Calculated properties

[r2SCAN+rVV10 with HSE06 band edges] Ta(100) on Ca3PN(100), coincidence cell 2 (remark: this method failed a lab check: a barrier's change between two metals on one substrate): E_c − E_F at the interface = 1.01 eV, E_F − E_v at the interface = 0.612 eV